Simulation summary

According to strained cells' stresses (r2SCAN+U), Cu$_2$Cd$_3$(PO$_4$)$_4$ (P1) has a P-wave modulus M as provided to AMSET of 88 GPa.
According to strained cells' stresses (r2SCAN+rVV10), Na$_2$ZnSiTe$_4$ (I-42m) has a P-wave modulus M as provided to AMSET of 42 GPa.
According to strained cells' stresses (r2SCAN), Cu2Te4TiZn (P31) (temperature: 900, bands: hse06, carriers: holes, doping: 19) has a P-wave modulus M as provided to AMSET of 58 GPa.
According to strained cells' stresses (r2SCAN+rVV10), LaNb$_3$S$_6$ (P6$_3$22) (temperature: 900, carriers: holes, doping: 19) has a P-wave modulus M as provided to AMSET of 155 GPa.